| crystal | space group | theory | density of states within about 0.2 eV of the Fermi level [states/eV per atom] |
|---|---|---|---|
| GeBiTe₃ | No. 11 | rev-vdW-DF2 | 0.559 |